orthorhombic Sc₃P₂Te (space group Immm) | r²SCAN | cell volume V: 251.2 Å³ | number of atoms in the cell: 12
9R metallic lithium | MEAM (force field) | conventional cell volume (hexagonal axes, 9 atoms): 191.3 Å³
Sc3CoPd2Ag3Zn3 (space group Imm2) | HSE | volume of the conventional unit cell (24 atoms): 401.6 Å³
Heusler AlPd₂Zr (space group Fm-3m) | GGA-PBEsol | volume of the conventional unit cell: 260.3 Å³ | number of atoms in the cell: 16 | volume per atom: 16.27 Å³
Na2BeSiO4 (space group Pc) | r²SCAN | unit cell volume: 170.1 Å³ | number of formula units Z: 2 | volume per atom: 10.63 Å³
Ca4MgNbO6 (space group C2/m) | SevenNet-0 (machine-learned potential) | volume of the unit cell (Z = 2): 305.5 Å³
Mo3Ga2 (space group P4/mbm) | SOGGA11 | volume of the unit cell: 154.9 Å³ | number of atoms in the cell: 10
chalcopyrite ZnSnAs2 (space group I-42d) | r²SCAN | volume of the unit cell (16 atoms): 404.7 Å³
Li2BaP2 (space group I4/mmm) | HSE | volume of the conventional unit cell: 197.0 Å³ | number of formula units Z: 2
tetragonal lead titanium oxide (space group P4mm) | GGA-PBE (remark: doubtful: it relaxed to a cell whose proportions differ from the given one's by over 8%) | conventional cell volume: 70.24 Å³ | number of atoms in the cell: 5
WMo2Si6 (space group C222) | PET-OMat-S+D3(BJ) (machine-learned potential) | cell volume V: 235.9 Å³ | number of formula units Z: 2
Zn2SnSiO6 (space group R3) | MACE-MPA-0 (machine-learned potential) | unit cell volume (hexagonal axes): 305.8 Å³ | number of formula units Z: 3